Calculated properties

compound; space group; functional; result
TaNbVC2; R3m, #160; PET-OMAD-S (machine-learned potential); "conventional cell volume (hexagonal axes, 15 atoms) 175.7 Å³; volume per atom 11.71 Å³"
La2FeC4; Ibam; r²SCAN; "cell volume (28 atoms) 427.3 Å³; volume per atom 15.26 Å³"
CaMgGe; P4/nmm, #129; r²SCAN; "unit cell volume 141.5 Å³; number of formula units Z 2"
C13H18BF4NO2; P21, #4; r²SCAN+rVV10; "conventional cell volume 687.2 Å³; number of atoms in the cell 78"
Y2In; Pnma, #62; GGA-PBE; "cell volume 345.4 Å³; number of formula units Z 4"
TaSSe; P21/m, #11; PBE+D3(BJ); "cell volume V 122.6 Å³; number of formula units Z 2"
Ti3Os2Zn; P-3m1, #164; r²SCAN; "unit cell volume 88.74 Å³; number of atoms in the cell 6"
C15 CaAl2; Fd-3m, #227; rVV10; unit cell volume (24 atoms) 507.1 Å³
Ba2SrPb2Nb4O15; P3m1, #156; r²SCAN; unit cell volume (Z = 1) 333.3 Å³
B-ditantalum pentoxide; C2/c, #15; WC; unit cell volume (Z = 4) 331.5 Å³
LiCu2PSe4; I-42m, #121; GGA-PBEsol; "conventional cell volume 332.4 Å³; number of formula units Z 2"
UPt3Be2; P6/mmm; GGA-PBE; unit-cell volume (6 atoms) 90.96 Å³
Fe12BP5; P-62m; r²SCAN; "cell volume 191.9 Å³; number of formula units Z 1"
Ti5C2N3; R-3m, #166; GGA-PBE; cell volume (hexagonal axes, 30 atoms) 294.7 Å³
PtMo2Se4Te2; P-6m2, #187; r²SCAN+D3(BJ); conventional cell volume (Z = 1) 203.3 Å³
In2Sn2Bi; Cmcm, #63; r²SCAN; "unit-cell volume 581.2 Å³; number of atoms in the cell 20; volume per atom 29.06 Å³"